Computed values

CaFeOTe (#11) | r2SCAN+rVV10 | unit cell volume (Z = 2): 160.7 Å³
Al2Ta3C5 (#12) | PET-MAD-S 1.6 (machine-learned potential) | unit cell volume (Z = 2): 210.7 Å³
Cd3Nb2O8 (#12) | BLYP | unit cell volume (26 atoms): 401.2 Å³ | volume per atom: 15.43 Å³
C34H24S2 (#15) | SCAN+rVV10 | unit cell volume: 2294 Å³ | number of atoms in the cell: 240 | volume per atom: 9.560 Å³
TiPtSi (#62) | PET-OMat-S (machine-learned potential) | unit cell volume: 179.5 Å³ | number of atoms in the cell: 12
NaAuTaTe3 (#11) | r2SCAN | unit cell volume: 324.7 Å³ | number of atoms in the cell: 12
HgZnSeTe (R3m) | PBE | unit cell volume (hexagonal axes): 358.8 Å³ | number of atoms in the cell: 12
CdZnSSe (#156) | Stillinger-Weber (force field) | unit cell volume (4 atoms): 95.29 Å³ | volume per atom: 23.82 Å³